Computed values

PBEsol+SOC gives Ni₇Ge (P-6m2, #187) a total magnetic moment per formula unit of 2.34 μB.
r²SCAN gives Ta₃Sc₂Ge₄ (P2₁/c, #14) a total spin moment of 0.00 μB per formula unit.
r²SCAN+rVV10 predicts that TaOI₂ (Pmmn, #59) has a M_tot per f.u. of 0.00 μB.
r²SCAN gives V6MnFe5 (Immm) a net magnetic moment of 4.19 μB/formula unit.
revPBE predicts that Y5Sn3 (P63/mcm) has a total spin moment of 0.00 μB/formula unit.
r²SCANh gives AlGaAu₂S₄ (P2/m, #10) a magnetic moment of 0.00 μB per formula unit.
r²SCAN predicts that Mn5FeCo6 (Cmmm) has a magnetic moment of 25.25 μB per formula unit.
r²SCAN predicts that rubidium metaphosphate (Cmcm, #63) has a total magnetic moment of 0.00 μB per formula unit.
TM gives Y3MnAl3Si2 (P-62m) (remark: not the ground state) a magnetic moment of 2.03 μB per formula unit.
r²SCAN gives Cu2HfO3 (P-62m) a total magnetic moment of 0.00 μB/formula unit.
r²SCAN gives RbBiSbF7 (Pmn21) a net magnetic moment of 0.00 μB/formula unit.
r²SCAN predicts that lanthanum monosilicide (Cmcm, #63) has a total magnetic moment of 0.00 μB per formula unit.
r²SCAN gives ScIn3O3 (Cm) a net magnetic moment of 0.00 μB per formula unit.
r²SCAN gives Ir₂KB₂H (P4/mmm, #123) a net magnetic moment of 0.00 μB/formula unit.
PBE gives TaHf₂TiO₈ (P2, #3) (remark: another spin order may be lower) a total spin moment of 0.83 μB per formula unit.
r²SCAN predicts that cubic SrTiO3 (Pm-3m) has a magnetic moment per formula unit of 0.00 μB.